Calculated properties

Compound	Symmetry	Theory	Energy spacing of the two uppermost valence bands [eV]
CsLuP2O7	P21/c	r2SCAN meta-GGA	0.00